Simulation summary

According to r²SCAN + spin-orbit coupling, Li4PoO4 [Cmcm] has a valence spin splitting of 0.00 meV, a valence spin splitting coefficient α of 0.00 eV Å, a conduction spin splitting of 0.00 meV and a conduction spin splitting coefficient α of 0.00 eV Å. At the r²SCAN with HSE06 band edges level, interstitial Si in orthorhombic Ba2SiO4 [Pnma] (in the growth that favours it most) shows a formation energy with Fermi level at valence band top (charge -3) of 21.08 eV and a formation energy with Fermi level at valence band top (charge -4) of 27.57 eV. According to DFT (r2SCAN), the cesium lithium aluminum chloride Cs2LiAlCl6 [Fm-3m] (+2.25% (111) biaxial strain) has a lowest optical phonon at the zone centre (negative if imaginary) of -52.66 cm⁻¹. At the HISS+SOC level, In2Al4AsPSb4 [Cm] shows a calculated band gap of 0.44 eV. According to DFT (r2SCAN), the cesium potassium copper arsenide CsK2Cu3As2 [R-3m] (at p = 4 GPa) (remark: doubtful) has a mean electronic relative permittivity of 8.010 and a long-wavelength refractive index (mean over directions) of 2.830. According to r²SCAN+U, Mg3Ni2Fe3GaO11 [R3m] has a density of 4.66 g/cm³ and an energy above competing phases of 110 meV/atom. At the PET-OMat-S (machine-learned potential) level, TaCo3 intermetallic [Pmmn] shows a formation energy of -0.19 eV per atom. At the DFT (r2SCAN) level, Co2Ni7 intermetallic [P-31m] shows an interband ε2 (3 eV) of 12 and an interband ε2 (5 eV) of 3.8. According to DFT (r2SCAN), a CdZnGe2As4(1 0 0) slab [I-4] (terminated by 2 As over CdZnGe2) has an outer atoms move out from slab middle (As) of -0.03 Å. At the DFT (r2SCAN) level, the copper indium aluminum telluride Cu2InAlTe4 [I-4] shows a lattice thermal conductivity along a at 300 K by the Boltzmann equation in r2SCAN of 7.63 W/(m K), a lattice thermal conductivity along b at 300 K by the Boltzmann equation in r2SCAN of 7.63 W/(m K), a lattice thermal conductivity along c at 300 K by the Boltzmann equation in r2SCAN of 7.12 W/(m K), a free path beyond which half of the heat is carried at 300 K by the Boltzmann equation in r2SCAN of 156.2 nm, a mean lattice thermal conductivity with one isotope of each element at 300 K by the Boltzmann equation in r2SCAN of 7.57 W/(m K) and a share of the heat-carrying phonons' scattering that is by four-phonon collisions at 300 K by the Boltzmann equation in r2SCAN of 15.2 %. At the DFT (r2SCAN) level, the radium magnesium fluoride Ra2MgF6 [I4/mmm] shows a lowest optical phonon at the zone centre (negative if imaginary) of 63.96 cm⁻¹, a mean electronic relative permittivity of 2.453, a long-wavelength refractive index (mean over directions) of 1.566 and a birefringence (extraordinary less ordinary index) of -0.008. According to DFT (r2SCAN), a neutral Va_Si center in cobalt nickel silicide CoNi3Si4 [P2_1/m] (2e site (0.18, 0.25, 0.46), under Si-rich conditions) has a formation energy of 2.01 eV. At the optB86b-vdW+SOC level, CoAg intermetallic [R-3m] shows a density of states within about 0.2 eV of the Fermi level of 1.148 states/eV per atom, a largest spin moment on one atom of 1.718 μB and a largest orbital moment on one atom, in size of 0.092 μB. At the hybrid DFT (HSE06) level, orthorhombic perovskite SmRhO3 (remark: 4f levels left out) shows a calculated band gap of 2.40 eV. At the r²SCAN shifted to the HSE06 gap level, ordered In0.5Al0.5P [P-4m2] shows a calculated onset above band gap of 0.25 eV, an onset of direct absorption at 10 per μm of 3.34 eV, a direct absorption at 589 nm of 0.00 per μm and an efficiency of an ideal solar cell 0.5 μm thick by direct absorption of 10.1 %. At the r²SCAN+rVV10 level, a Fm-3m CdO(100)/P-3m1 SnSe2(0001) junction shows a work of separation of 0.49 J/m², a shortest distance across of 2.96 Å and an interface dipole of -0.48 eV. At the r²SCAN and HSE06 level, BaCoOS [Cmcm] shows a highest polar longitudinal frequency of 644 cm-1. At the DFT (r2SCAN) level, the indium gold aluminum arsenide In3Au3AlAs7 [R3m] shows a density of states within about 0.4 eV of the Fermi level of 0.439 states/eV per atom. According to DFT (r2SCAN), MnCo4Ni8 [C2/m] has a net magnetic moment of 1.27 μB per atom. At the DFT (r2SCAN) level, huntite-type NdAl3(BO3)4 shows a lattice thermal conductivity along a at 300 K by the Boltzmann equation in r2SCAN of 10.12 W/(m K), a lattice thermal conductivity along b at 300 K by the Boltzmann equation in r2SCAN of 10.12 W/(m K), a lattice thermal conductivity along c at 300 K by the Boltzmann equation in r2SCAN of 9.33 W/(m K), a free path beyond which half of the heat is carried at 300 K by the Boltzmann equation in r2SCAN of 22.9 nm, a mean lattice thermal conductivity with one isotope of each element at 300 K by the Boltzmann equation in r2SCAN of 10.02 W/(m K) and a share of the heat-carrying phonons' scattering that is by four-phonon collisions at 300 K by the Boltzmann equation in r2SCAN of 8.5 %. At the DFT (r2SCAN) level, the magnesium palladium telluride MgPd6Te2 [P-62m] shows a plasma frequency of 3.54 eV, a rms Fermi velocity of 4.55 ×10⁵ m/s, a resistivity times mean free path of 19.8 ×10⁻¹⁶ Ω m², a lowest plasma frequency of 3.32 eV, a highest plasma frequency of 3.94 eV and a resistivity times mean free path along best axis of 16.8 ×10⁻¹⁶ Ω m². At the PBEsol+DMFT level, Ti6W5Al intermetallic [Immm] (uniaxial ε_[100] = +3%, ε⊥ = 0) shows a largest lasting moment of a d shell in the paramagnet of 0.122 μB, a largest instantaneous moment of a d shell of 1.599 μB and a mass enhancement of the quasiparticles of 1.070. At the PET-MAD-S 1.6 (machine-learned potential) level, SnGe3RuP4 [P1] shows a transverse speed of sound in a polycrystal of 3.418 km/s and an elastic Debye temperature of 421.3 K. According to DFT (r2SCAN), a (1 0 0) slab of Fe5Ga3 intermetallic [I4/mmm] has a work function of 4.13 eV.